tetragonal CsMgAs (space group P4/nmm, #129) by r²SCAN+rVV10 → magnetic moment per atom 0.00 Bohr magnetons per atom
rhombohedral Rb₂AgI (space group R3̄m, #166) by r²SCAN+rVV10 → magnetic moment per atom 0.00 Bohr magnetons per atom
CdSeO3 (space group R3c) by r²SCAN → magnetic moment per atom 0.00 Bohr magnetons per atom
antifluorite Rb2O (space group Fm-3m) by r²SCAN → magnetic moment per atom 0.00 Bohr magnetons per atom